First-principles data

TaMoN2 [P63/mmc]; PET-OMat-S (machine-learned potential); volume of the conventional unit cell 83.98 Å³; number of atoms in the cell 8
MgCuAgHfTe4 [I-4]; GGA-PBEsol; volume of the conventional unit cell 489.9 Å³; number of formula units Z 2; volume per atom 30.62 Å³
BaSr5SPo3Te2 [Cm]; PET-MAD-S 1.6 (machine-learned potential); volume of the conventional unit cell 902.3 Å³; number of atoms in the cell 24
W5B21 [P63/m]; B3LYP; volume of the conventional unit cell (52 atoms) 447.7 Å³
SnZn3Se4 [R3m]; HSE06 hybrid DFT; volume of the conventional unit cell (hexagonal axes) 628.1 Å³; number of atoms in the cell 24
K2TaNbO6 [P4/mmm]; GGA-PBEsol; volume of the conventional unit cell 126.7 Å³; number of atoms in the cell 10
LaZrPd2 [P4/mmm]; MACE-MPA-0 (machine-learned potential); volume of the conventional unit cell (4 atoms) 87.18 Å³; volume per atom 21.80 Å³
WPt2Ge3 [Pmc21]; PET-OMAD-S (machine-learned potential); volume of the conventional unit cell (Z = 2) 188.5 Å³